Simulation summary

Crystal & Symmetry & Method & Result \\
\hline
AlHPuSi & #187 & DFT-r2SCAN & unit cell volume (4 atoms) 62.64 Å³ \\
AlLi2NbO4 & #194 & DFT-r2SCAN & unit cell volume (16 atoms) 140.6 Å³ \\
SrZnO2 & P4/mmm & MACE-MPA-0 (machine-learned potential) & unit cell volume (Z = 1) 56.92 Å³ \\
Mn3Ru & #123 & DFT-r2SCAN & unit cell volume (Z = 1) 55.52 Å³ \\
BaMg2Pb2 & #139 & DFT-r2SCAN & unit cell volume (Z = 2) 311.5 Å³ \\
B2 RuAl & Pm-3m & DFT-PBEsol & unit cell volume (Z = 1) 26.55 Å³; volume per atom 13.27 Å³ \\
Al2Be2CSSe2 & #25 & DFT-r2SCAN & unit cell volume 128.7 Å³; number of atoms in the cell 8; volume per atom 16.09 Å³ \\
Co2LaMg & #38 & DFT-r2SCAN & unit cell volume 160.9 Å³; number of atoms in the cell 8 \\
ordered Mg0.5Zn0.5In2O4 & #216 & DFT-PBEsol & unit cell volume 715.4 Å³; number of atoms in the cell 56 \\
BiI10O30Rb4Sc & #5 & DFT-r2SCAN & unit cell volume 1562 Å³; number of atoms in the cell 92 \\
CuNi2W & #123 & SCAN & unit cell volume (Z = 1) 47.17 Å³ \\
alpha-Cr & - & DFT-PBEsol & unit cell volume 22.24 Å³; number of atoms in the cell 2; volume per atom 11.12 Å³ \\
Cu3Ni3Pt2 & #166 & DFT-r2SCAN & unit cell volume (hexagonal axes) 292.3 Å³; number of formula units Z 3 \\
NbO4Ti & #65 & DFT-PBE & unit cell volume 136.2 Å³; number of atoms in the cell 12 \\
LiBiSe2 & R-3m & PET-MAD-S 1.6 (machine-learned potential) & unit cell volume (hexagonal axes) 291.3 Å³; number of formula units Z 3 \\
PoSe2 & #164 & r2SCAN+rVV10 & unit cell volume (Z = 1) 87.69 Å³; volume per atom 29.23 Å³ \\